{"compound": "BeCo", "space_group": "Pm-3m", "method": "r2SCAN", "volume of the unit cell (Z = 1) [Å³]": 17.04, "volume per atom [Å³]": 8.521}
{"compound": "Cr3PdSi6", "space_group": "C2/m", "method": "PBE", "volume of the unit cell (20 atoms) [Å³]": 290.0}
{"compound": "AuPS", "space_group": "Pnma", "method": "r2SCAN", "volume of the unit cell [Å³]": 259.4, "number of atoms in the cell": 12}
{"compound": "SnSiO4", "space_group": "F-43m", "method": "HSE06", "volume of the unit cell [Å³]": 530.5, "number of formula units Z": 4, "volume per atom [Å³]": 22.10}
{"compound": "Ti₂Rh", "space_group": "C2/m", "method": "PBEsol", "volume of the unit cell [Å³]": 180.9, "number of atoms in the cell": 12, "volume per atom [Å³]": 15.08}
{"compound": "Sn3N4", "space_group": "P31c", "method": "PBE", "volume of the unit cell (Z = 4) [Å³]": 487.5}
{"compound": "NiMn", "space_group": "P2/m", "method": "PBEsol", "remark": "doubtful", "volume of the unit cell (Z = 3) [Å³]": 65.02}
{"compound": "HfTaC₂", "space_group": "P4/mmm", "method": "PET-MAD-S 1.6 (machine-learned potential)", "volume of the unit cell (4 atoms) [Å³]": 46.79, "volume per atom [Å³]": 11.70}
{"compound": "CuAu-type InGaP₂", "method": "PBE", "volume of the unit cell [Å³]": 94.19, "number of formula units Z": 1}
{"compound": "ZrSSe", "space_group": "R3m", "method": "optB88-vdW", "volume of the unit cell (hexagonal axes, Z = 3) [Å³]": 219.7}
{"compound": "Bi₂CdS₄", "space_group": "C2/m", "method": "PBE", "volume of the unit cell [Å³]": 720.4, "number of atoms in the cell": 28}
{"compound": "V₂SbS", "space_group": "R3m", "method": "HSE06", "volume of the unit cell (hexagonal axes) [Å³]": 189.6, "number of atoms in the cell": 12, "volume per atom [Å³]": 15.80}
{"compound": "HgGeS", "space_group": "P3m1", "method": "LDA", "remark": "doubtful: it relaxed to a cell whose proportions differ from the given one's by over 8%", "volume of the unit cell (Z = 1) [Å³]": 66.25}
{"compound": "Ba₄HfSn₂RuO₁₂", "space_group": "R-3m", "method": "MACE-MPA-0 (machine-learned potential)", "volume of the unit cell (hexagonal axes) [Å³]": 915.6, "number of atoms in the cell": 60}
{"compound": "CaPb7", "space_group": "P4/mmm", "method": "r2SCAN", "volume of the unit cell [Å³]": 244.9, "number of atoms in the cell": 8, "volume per atom [Å³]": 30.61}
{"compound": "In₂Ga₂S₃Te", "space_group": "Cm", "method": "PBE+D3(BJ)", "volume of the unit cell [Å³]": 855.5, "number of atoms in the cell": 32, "volume per atom [Å³]": 26.73}